Computed values

Task: estimate the r2SCAN+rVV10 result for Rb2SiAs2 (space group Ibam).
Answer: distance to the next valence band 0.77 eV

Task: estimate the r²SCAN result for francium potassium fluoride (Fr4KF5) (space group #87).
Answer: distance to the next valence band 0.00 eV

Task: estimate the r2SCAN+rVV10 result for scandium tin selenide (Sc2SnSe4) (space group #227).
Answer: distance to the next valence band 0.00 eV

Task: estimate the r2SCAN+rVV10 result for C20H12Cl4N2O2 (space group #2).
Answer: distance to the next valence band 0.00 eV

Task: estimate the r²SCAN result for Cu2HgS (space group I-42d).
Answer: distance to the next valence band 0.28 eV

Q: What does r2SCAN+rVV10 give for potassium sodium indium chloride (KNa2InCl4) (space group #10)?
A: The distance to the next valence band is 1.81 eV.

Task: estimate the r²SCAN result for potassium magnesium protactinium sulfide (K3Mg2PaS6) (space group #12).
Answer: distance to the next valence band 0.09 eV

Task: estimate the r²SCAN result for cesium lead mercury fluoride (Cs2PbHgF6) (space group #225).
Answer: distance to the next valence band 1.41 eV

Q: What does r²SCAN give for intermetallic Ca4PbSn (space group #123)?
A: The distance to the next valence band is 0.00 eV.

Task: estimate the r2SCAN+rVV10 result for C3H6N10O2 (space group Pc).
Answer: distance to the next valence band 0.00 eV

Task: estimate the r²SCAN result for scandium tin fluoride (ScSnF5) (space group #15).
Answer: distance to the next valence band 0.52 eV

Q: What does r²SCAN give for SrGaAtO6 (space group #163)?
A: The distance to the next valence band is 0.00 eV.

Task: estimate the r²SCAN result for Ca3SbN (space group #194).
Answer: distance to the next valence band 0.39 eV

Task: estimate the r2SCAN+rVV10 result for zinc-blende InP (space group F-43m).
Answer: distance to the next valence band 0.00 eV

Task: estimate the r²SCAN result for Fr2HfTe3O12 (space group #166).
Answer: distance to the next valence band 0.00 eV

Task: estimate the r²SCAN result for Li3TbBi2S6 (space group C2/m).
Answer: distance to the next valence band 0.71 eV